With DFT-HSE06, we obtain for La$_{2}$Cu$_{2}$Ti$_{3}$O$_{10}$ (space group Cmce) a calculated energy band gap of 1.80 eV.

Calculations on C$_{16}$H$_{17}$N (space group P2$_{1}$) with r2SCAN+rVV10 yield a m$_{e}$* of 2.80 m0.

Calculations on NbRuCoAl (space group F-43m) with SOGGA yield a ΔH$_{f}$ of -0.46 eV atom⁻¹.

Calculations on La$_{2}$NpS$_{5}$ (space group Pnma) with DFT-r2SCAN yield an EFG V$_{zz}$ (La) of 7.68 ×10²¹ V/m², an EFG asymmetry (La) of 0.20, an absolute value of eQV_zz/h at the lanthanum nucleus of 38.3 MHz and a highest nuclear quadrupole resonance frequency of lanthanum of 8.17 MHz.

With r2SCAN+rVV10, we obtain for La$_{5}$As$_{4}$Se (space group Immm) a crystallographic density D$_{x}$ of 6.11 g/cc, a decomposition energy ΔE$_{d}$ (compound minus competing phases) of 4 meV/atom, an E$_{coh}$ of 5.57 eV atom⁻¹ and an electronic density of states at the Fermi level N(E$_{F}$) of 0.23 per eV per atom.

Calculations on Hf$_{3}$FePt$_{12}$ (space group P4/mmm) with DFT-r2SCAN yield an avg. Bader charge (Hf) of 2.00 e, an avg. Bader charge (Fe) of 1.05 e and an avg. Bader charge (Pt) of -0.59 e.

With DFT-r2SCAN, we obtain for Y$_{8}$In (space group I4/mmm) an EFG V$_{zz}$ (In) of 6.24 ×10²¹ V/m², an EFG asymmetry (In) of 0.00, an absolute value of eQV_zz/h at the indium nucleus of 117 MHz and a highest nuclear quadrupole resonance frequency of indium of 19.4 MHz.

With DD-RSH-CAM, we obtain for F at the Se position in 3R-WSe$_{2}$ (Wyckoff site 3a, x = 0, y = 0, z = 0.25) a (+/0) charge transition level above the VBM of 0.82 eV, a (+/0) charge transition level below the CBM of 0.72 eV, a (0/-) charge transition level above the VBM of 1.48 eV and a (0/-) charge transition level below the CBM of 0.07 eV.

With DFT-r2SCAN, we obtain for Ti$_{4}$CSb$_{2}$ (space group Pbam) a reflectance at 450 nm of 41 %, a reflectance at 550 nm of 47 %, a reflectance at 633 nm of 48 % and a reflectance at 650 nm of 48 %.

Calculations on the (10-10) face of Y$_{3}$CoNi$_{2}$Al$_{3}$ (space group P-62m) (spin-paired calculation) with DFT-r2SCAN yield a γ$_{surf}$ of 1.49 J/m².

With DFT-r2SCAN, we obtain for Y$_{5}$In (space group Cmmm) a number of electrons in occupied 4d states per Y atom of 2.0, an occupied Y 4d band center relative to the Fermi level of -1.07 eV, a number of electrons in occupied 5s states per In atom of 1.2, an occupied In 5s band center relative to the Fermi level of -5.58 eV, a number of electrons in occupied 5p states per In atom of 2.6 and an occupied In 5p band center relative to the Fermi level of -1.63 eV.

With DFT-PBEsol, we obtain for NiIr$_{2}$Cu$_{3}$ (space group Pmmm) an electronic density of states near the Fermi level (within about 0.2 eV) of 0.983 states/eV per atom, a Hill shear modulus of 84.03 GPa, an aggregate Young's modulus Y (VRH) of 225.4 GPa, a Poisson's ratio (Hill) of 0.341, a polycrystalline longitudinal sound velocity of 4.928 km s⁻¹ and a transverse elastic wave velocity in the polycrystal of 2.419 km s⁻¹.